Compound & Method & Conduction-band offset (PtSe2 minus WS2) [eV] \\
\hline
PtSe2/WS2 vdW heterojunction & r2SCAN+rVV10 with HSE06 band edges & -0.310 \\